First-principles data

Compound  Space group  Method  RPA relative energy of the α-NaFeO2-type phase [meV per atom]  Absolute RPA energy difference from the α-NaFeO2-type structure [meV per atom]
chalcopyrite LiInTe2  I-42d  the RPA on a second structure type (on r2SCAN's orbitals)  108  108